First-principles data

[r2SCAN+rVV10] RbPb3Br7 (space group C2/m): average QTAIM atomic volume of Rb = 30.9 Å³, average QTAIM atomic volume of Pb = 25.1 Å³, average QTAIM atomic volume of Br = 37.7 Å³
[r2SCAN+rVV10] Y2SeS2 (space group Immm): hull distance = 14 meV/atom, cohesive energy E_c = 5.85 eV per atom, ρ = 3.91 g/cm^3
[r2SCAN meta-GGA] Sr₂Ag₄SbAs₃ (space group #115): elastic constant C11 = 88.1 GPa, elastic constant C12 = 51.7 GPa, elastic constant C13 = 50.4 GPa, elastic constant C33 = 99.1 GPa, elastic constant C66 = 21.3 GPa
[r2SCAN meta-GGA] Ca₃IrO₆ (space group #14), 600 K: lattice thermal conductivity along the a axis = 1.6 W/(m·K), κ_ph ∥ b = 1.9 W/(m·K), κ_L along c = 1.8 W/(m·K)
[HSE06+D3(BJ)] HfSn₂Te₆ (space group #12), -0.5% uniaxial strain parallel to [001]: calculated bandgap energy = 0.0 eV
[r2SCAN+rVV10] hexagonal C(0001)/cubic CaSe(100) interface, fit 2 (remark: this method failed a lab check: work of separation): work of separation W_sep = 0.265 J/m²
[HSE06 hybrid DFT] CrCoPt2 (space group P4/mmm) (remark: doubtful: the cell isn't fully relaxed): lowest zone-centre optic mode frequency (negative when imaginary) = 120.2 cm^-1
[r2SCAN+rVV10] Gd₅CoSb₂ (space group #62): density of states at the Fermi energy = 0.51 per eV per atom
[r2SCAN meta-GGA] LaRh₃Zn₂ (space group #191): volume = 17 A^3/atom
[MS0] SrCaAuAg (space group #216), (1 1 0) face, film thickness 7.9 Å: density of states within about 0.2 eV of the Fermi energy = 0.645 states/eV per atom
[r2SCAN meta-GGA] Mn₄CoRu (space group #65): CIELAB lightness = 81, CIE 1976 a* coordinate = 2, b* value = -1, chroma in the CIE L*a*b* colour space = 3
[r2SCAN meta-GGA] Mg₂Ag₇Sn₂Bi (space group #65): number of electrons in occupied 4d states per Ag atom = 9.8, centre of gravity of the occupied Ag 4d states with respect to the Fermi energy = -4.98 eV, number of electrons in occupied 5s states per Sn atom = 1.7, centre of gravity of the occupied Sn 5s states with respect to the Fermi energy = -7.44 eV, number of electrons in occupied 5p states per Sn atom = 3.5, centre of gravity of the occupied Sn 5p states with respect to the Fermi energy = -2.83 eV
[r2SCAN+U+rVV10 shifted to the HSE06 gap] RbTl₂CrCl₆ (space group #14): refractive index in the long-wavelength limit = 1.91, high-frequency dielectric constant ε_∞ = 3.64, refractive index n (λ = 589 nm) = 1.97, static electronic birefringence = 0.021, birefringence Δn at 589 nm = 0.029, V_d = 21
[r2SCAN meta-GGA] MnRu3 (space group Imm2): Mn-site V_zz = 1.99 ×10²¹ V/m², η of the EFG at Mn = 0.73, absolute value of eQV_zz/h at the manganese nucleus = 15.8 MHz, position of the highest-frequency peak in the manganese NQR spectrum = 4.38 MHz
[r2SCAN meta-GGA] SrIrPdGaSn (space group P4/nmm): average Bader charge of Sr = 1.42 e, average Bader charge of Ir = -1.02 e, average Bader charge of Pd = -0.99 e, average Bader charge of Ga = 0.37 e, average Bader charge of Sn = 0.21 e
[r2SCAN+U+rVV10] Cs₃NaCr₂Cl₉ (space group #164): volume = 26 A^3/atom
[r2SCAN meta-GGA] Y₄Pt₃Ga (space group #25): interband ε_2 at 0.5 eV = 73, interband ε_2 at 0.75 eV = 51, interband ε_2 at 1 eV = 35, interband ε_2 at 1.25 eV = 26, interband ε_2 at 1.5 eV = 22, interband ε_2 at 2 eV = 10
[r2SCAN+rVV10] Ge₇SiC₈ (space group #160): density of states within about 0.4 eV of the Fermi energy = 0.143 states/eV per atom
[r2SCAN meta-GGA] LaCu2GaP (space group I4mm): closest Cu–P contact distance = 2.43 Å, closest Cu–Ga contact distance = 2.44 Å, closest La–P contact distance = 3.16 Å
[r2SCAN+U+rVV10] Na₂CrSnBr₆ (space group #1): E(VB) − E(VB−1) in the spin channel of the valence-band maximum = 0.84 eV
[r2SCAN+rVV10] Bi₃InS₆ (space group #36), (1 1 0) face, S-terminated, with Bi beneath: S surface-atom displacement along the outward normal, referenced to the slab center = -0.14 Å
[r2SCAN meta-GGA] Sc₃Au₄Zn (space group #123): small-sphere absorption in water over the 400–700 nm range = 22 μm²/μm³, small-sphere absorption in water over the 700–1350 nm range = 7.6 μm²/μm³
[r2SCAN meta-GGA] delafossite CuNbN₂: absolute value of eQV_zz/h at the niobium nucleus = 32.9 MHz, position of the highest-frequency peak in the niobium NQR spectrum = 5.49 MHz, N-site V_zz = 1.01 ×10²¹ V/m², η of the EFG at N = 0.00, absolute value of eQV_zz/h at the nitrogen nucleus = 0.498 MHz, position of the highest-frequency peak in the nitrogen NQR spectrum = 0.373 MHz
[r2SCAN+U] lanthanum chromite (space group #167): ρ = 6.75 g/cm^3; vs measured: LaCrO3 (perovskite, Pnma): density 6.74 g/cm³